DFT results

Calculations on SnAg<sub>2</sub>GeAs<sub>2</sub> (P1) with MACE-MPA-0 (machine-learned potential) yield a volume of the unit cell (6 atoms) of 141.2 Å³ and a volume per atom of 23.53 Å³.

With DFT-PBEsol, we obtain for RuTiSrBaO<sub>6</sub> (F-43m) a unit cell volume (Z = 4) of 487.0 Å³ and a volume per atom of 12.17 Å³.

Calculations on Ga<sub>2</sub>CoRh<sub>3</sub> (P2/m) with SevenNet-l3i5 (machine-learned potential) yield a unit cell volume of 81.74 Å³ and a number of atoms in the cell of 6.

With DFT-r2SCAN, we obtain for PtPdCo<sub>2</sub> (I-4) a unit cell volume of 424.0 Å³ and a number of formula units Z of 8.

With DFT-PBEsol, we obtain for Na2Zn2PSb (P4mm) a unit cell volume of 126.3 Å³ and a number of formula units Z of 1.

With DFT-r2SCAN, we obtain for CaCrSb (P4/nmm) a unit cell volume of 149.0 Å³, a number of formula units Z of 2 and a volume per atom of 24.83 Å³.

Calculations on AlGaInAs<sub>3</sub> (P3m1) with PET-MAD-S 1.6 (machine-learned potential) yield a volume of the conventional unit cell (Z = 2) of 296.4 Å³.

Calculations on NbNBr (P3m1) with DFT (LDA) yield a unit-cell volume (Z = 4) of 199.2 Å³.

Calculations on HgPd<sub>3</sub> (I4/mmm) with DFT-r2SCAN yield a unit-cell volume (8 atoms) of 128.9 Å³ and a volume per atom of 16.12 Å³.

Calculations on GaPdMg (I4mm) with DFT-r2SCAN yield a volume of the unit cell of 95.36 Å³, a number of formula units Z of 2 and a volume per atom of 15.89 Å³.

With MACE-MPA-0 (machine-learned potential), we obtain for Cd<sub>8</sub>Rb<sub>3</sub>KCs<sub>4</sub>Sb<sub>4</sub>As<sub>4</sub> (P1) a unit cell volume of 838.3 Å³, a number of formula units Z of 1 and a volume per atom of 34.93 Å³.

With DFT-r2SCAN, we obtain for Sr2IrPtGa4 (Pm) a cell volume of 172.6 Å³ and a number of formula units Z of 1.